According to r2SCAN+rVV10, a randomly substituted solid solution of MgZnTe (37.8% Mg) (space group F-43m) has an energy of formation of -0.70 eV/atom.